Calculated properties

C2 Fe1 Lu1 (space group No. 38) | r2SCAN meta-GGA | lutetium 5d occupation number per atom: 2.1 | centre of gravity of the occupied Lu 5d states with respect to the Fermi energy: -4.33 eV | lutetium 4f occupation number per atom: 14 | centre of gravity of the occupied Lu 4f states with respect to the Fermi energy: -4.88 eV | iron 3d occupation number per atom: 6.7 | centre of gravity of the occupied Fe 3d states with respect to the Fermi energy: -2.73 eV